Simulation summary

| crystal | symmetry | theory | remark | result |
|---|---|---|---|---|
| SrTl(110)/Te3SeO8(001) | - | r2SCAN+rVV10 | this method failed a lab check: work of separation | work of separation 1.12 J/m² |
| Cd1 O2 Se2 Zn3 | C2 | HSE06 | - | calculated band gap 1.4 eV |
| K2TlInBr4 | P2/m | r2SCAN | doubtful | hole mass (harmonic mean over directions) 1.536 m_e |
| Li2CoMn(PO4)2 | P21/m | r2SCAN+U | - | Neel temperature 35 K; mean field temperature 50 K; Curie Weiss temperature -46 K; magnon bandwidth 8.8 meV; fastest magnon speed 2.5 km/s; slowest magnon speed 1.6 km/s |